Computed values

| Compound | Symmetry | System | expt. | Method | Result |
|---|---|---|---|---|---|
| Ga<sub>2</sub>BaB<sub>2</sub>O<sub>7</sub> | R32 | - | - | HSE06+BSE | E<sub>b</sub> (lowest direct exciton) 1.500 eV; first bright exciton energy E<sub>X</sub> 4.293 eV; refractive index at 589 nm including excitonic effects 1.635 |
| BeSe | P-3m1 | - | - | HSE06+BSE | E<sub>b</sub> (lowest direct exciton) 0.416 eV; refractive index at 589 nm including excitonic effects 2.546 |
| S | P3<sub>2</sub>21 | +0.75% strain applied along the [0001] axis | unstrained S (Fddd): refractive index 2.038 (native sulphur) | HSE06+BSE | E<sub>b</sub> (lowest direct exciton) 0.787 eV; first bright exciton energy E<sub>X</sub> 2.949 eV; refractive index at 589 nm including excitonic effects 2.629 |
| wurtzite BeO | P6<sub>3</sub>mc | at 6 gigapascals | BeO (bromellite (wurtzite type), P63mc) at ambient pressure: refractive index 1.719 (at 589 nm); BeO (wurtzite, P63mc) at ambient pressure: exciton binding energy 175 meV | HSE06+BSE | E<sub>b</sub> (lowest direct exciton) 0.675 eV; first bright exciton energy E<sub>X</sub> 9.145 eV; refractive index at 589 nm including excitonic effects 1.789 |
| CsBi2F7 | Cmmm | at 2.5 GPa | - | HSE06+BSE | E<sub>b</sub> (lowest direct exciton) 1.026 eV; first bright exciton energy E<sub>X</sub> 3.929 eV; refractive index at 589 nm including excitonic effects 1.908 |
| TiLi<sub>2</sub>F<sub>6</sub> | P4<sub>2</sub>/mnm | - | - | G0W0+BSE | E<sub>b</sub> (lowest direct exciton) 3.122 eV; first bright exciton energy E<sub>X</sub> 6.262 eV; refractive index at 589 nm including excitonic effects 1.551 |
| AlScN<sub>2</sub> | P3m1 | at 2.5 gigapascals | - | G0W0+BSE | E<sub>b</sub> (lowest direct exciton) 0.392 eV; first bright exciton energy E<sub>X</sub> 4.430 eV; refractive index at 589 nm including excitonic effects 2.360 |
| WRbCs<sub>2</sub>O<sub>3</sub>F<sub>3</sub> | R3 | - | - | HSE06+BSE | E<sub>b</sub> (lowest direct exciton) 3.041 eV; first bright exciton energy E<sub>X</sub> 4.471 eV; refractive index at 589 nm including excitonic effects 1.729 |